Formula  Symmetry  Functional  Result
Ti2TaCu6  No. 191  r²SCAN  energy above the convex hull 25 meV per atom; cohesion energy 4.59 eV/atom; N(E_F) 0.45 per eV per atom; Sommerfeld parameter γ from the bare DOS at E_F 9.45 mJ/(mol K²); calculated density 9.22 g/cm³; formation enthalpy with spin-orbit coupling -0.068 eV/atom
CaNi3AlB  No. 191  r²SCAN  energy above the convex hull 0.0 meV per atom; cohesion energy 4.81 eV/atom; N(E_F) 0.41 per eV per atom; Sommerfeld parameter γ from the bare DOS at E_F 5.88 mJ/(mol K²); calculated density 5.43 g/cm³
V3Al  P4/mmm  r²SCAN  energy above the convex hull 47 meV per atom; cohesion energy 4.63 eV/atom; N(E_F) 0.47 per eV per atom; Sommerfeld parameter γ from the bare DOS at E_F 4.44 mJ/(mol K²); calculated density 5.27 g/cm³
Y6Sc2Mg  No. 136  r²SCAN  energy above the convex hull 74 meV per atom; cohesion energy 3.78 eV/atom; N(E_F) 0.97 per eV per atom; Sommerfeld parameter γ from the bare DOS at E_F 20.61 mJ/(mol K²); calculated density 3.92 g/cm³